Calculated properties

Crystal, Symmetry, System, Theory, Weiss temperature θ from a fit to spin-configuration energies [K]
F6 Li2 V1, "P4_2/mnm, No. 136", transition: Curie, r²SCAN+U fit to orders, 1